Calculated properties

Q: What does HSE06 give for Pt2PdBaO6 (space group Cmmm)?
A: The unit cell volume is 253.1 Å³ and the number of formula units Z is 2.

Task: estimate the PET-OMAD-S+D3(BJ) (machine-learned potential) result for C38H22 (space group P21/c).
Answer: unit cell volume (120 atoms) 1189 Å³

Q: What does PET-OMAD-S (machine-learned potential) give for ZnMgO2 (space group P4/mmm)?
A: The unit-cell volume (4 atoms) is 38.20 Å³.

Q: What does r2SCAN give for LaAgF4 (space group P4/mmm)?
A: The cell volume is 96.12 Å³, the number of formula units Z is 1 and the volume per atom is 16.02 Å³.

Q: What does r2SCAN give for HfMgB4 (space group P6/mmm)?
A: The unit-cell volume (6 atoms) is 58.86 Å³ and the volume per atom is 9.810 Å³.

Q: What does r2SCAN give for Mo2Zn2MgO9 (space group P21/m)?
A: The cell volume V (28 atoms) is 409.9 Å³ and the volume per atom is 14.64 Å³.

Q: What does r2SCAN give for Sc2InN2 (space group Pmmn)?
A: The volume of the conventional unit cell is 1150 Å³ and the number of formula units Z is 16.

Q: What does N12 give for TaZrK2S6 (space group Fm-3m)?
A: The conventional cell volume (40 atoms) is 929.8 Å³.

Q: What does PBE+U give for Mg2TiSiO6 (space group R3)?
A: The unit cell volume (hexagonal axes) is 295.0 Å³ and the number of formula units Z is 3.

Task: estimate the SevenNet-0 (machine-learned potential) result for BiTl2Na (space group Fm-3m).
Answer: volume of the conventional unit cell 505.0 Å³ and number of atoms in the cell 16

Task: estimate the r2SCAN+rVV10 result for Mg4AsCl5 (space group Cmmm).
Answer: unit cell volume (Z = 2) 424.4 Å³

Task: estimate the rVV10 result for VTa3S6Se2 (space group P3m1).
Answer: unit cell volume 244.7 Å³ and number of formula units Z 1

Q: What does PBE give for GeTiO4 (space group Cmmm)?
A: The unit cell volume is 123.2 Å³ and the number of formula units Z is 2.

Q: What does SevenNet-l3i5 (machine-learned potential) give for ZnCa3O4 (space group Pmm2)?
A: The unit cell volume is 123.8 Å³ and the number of formula units Z is 1.

Task: estimate the SevenNet-l3i5 (machine-learned potential) result for L10 CuNi.
Answer: unit cell volume 22.46 Å³, number of atoms in the cell 2 and volume per atom 11.23 Å³

Task: estimate the r2SCAN result for Ru2NaK3O8 (space group P-3m1).
Answer: cell volume 231.8 Å³ and number of atoms in the cell 14

Task: estimate the PBEsol result for Zn4SeTe3 (space group R-3m).
Answer: conventional cell volume (hexagonal axes, 24 atoms) 517.0 Å³

Task: estimate the PBEsol result for RuB2 (space group Pmmn).
Answer: conventional cell volume (6 atoms) 53.04 Å³

Q: What does r2SCAN give for Mg3NbIr4 (space group I41/amd)?
A: The cell volume V is 481.5 Å³, the number of formula units Z is 4 and the volume per atom is 15.05 Å³.

Q: What does SevenNet-l3i5 (machine-learned potential) give for In3AlO6 (space group R3)?
A: The cell volume (hexagonal axes) is 358.6 Å³, the number of formula units Z is 3 and the volume per atom is 11.95 Å³.

Task: estimate the r2SCAN result for Cs2NaIrCl6 (space group Fm-3m).
Answer: cell volume V (Z = 4) 1097 Å³ and volume per atom 27.43 Å³

Task: estimate the PET-MAD-S 1.6 (machine-learned potential) result for La2Sb (space group I4/mmm).
Answer: cell volume (12 atoms) 393.9 Å³

Q: What does r2SCAN give for Ca2Cs4Cl4IBr3 (space group Amm2)?
A: The unit-cell volume (28 atoms) is 1086 Å³ and the volume per atom is 38.80 Å³.

Task: estimate the r2SCAN result for ReMoB (space group P4/mbm).
Answer: unit cell volume 141.5 Å³ and number of atoms in the cell 12

Task: estimate the rev-vdW-DF2 result for InGaS2 (space group P63mc).
Answer: cell volume 194.2 Å³ and number of formula units Z 2

Task: estimate the PBE result for PrH2 (space group Fm-3m).
Answer: cell volume V (Z = 4) 172.1 Å³

Q: What does PBEsol give for Heusler InPd2Hf?
A: The unit-cell volume is 274.5 Å³ and the number of formula units Z is 4.

Q: What does HSE06 give for Ni5Co3 (space group I-4m2)?
A: The cell volume V (Z = 2) is 179.7 Å³ and the volume per atom is 11.23 Å³.

Task: estimate the r2SCAN result for Li3N-type Na3N.
Answer: volume of the conventional unit cell 79.48 Å³ and number of formula units Z 1

Q: What does r2SCAN give for Zn4PbTe5 (space group Imm2)?
A: The unit cell volume (20 atoms) is 632.5 Å³.

Q: What does LDA give for Al2ScSi2 (space group P-3m1)?
A: The unit cell volume (Z = 1) is 88.24 Å³.

Q: What does r2SCAN+D3(BJ) give for PS3F (space group Pc)?
A: The unit-cell volume (Z = 2) is 222.8 Å³.